When CsCl-type NiIn is calculated with r²SCAN, the λ⟨ω²⟩ (r2SCAN, with any SOC correction) is 61 meV² and the α²F-weighted log-average phonon energy from r2SCAN, including any correction for SOC is 11.0 meV.
When CmCl₃ (P6₃/m) is calculated with HSE06, the theoretical lowest direct bandgap is 5.61 eV and the theoretical band gap with SOC is 5.26 eV.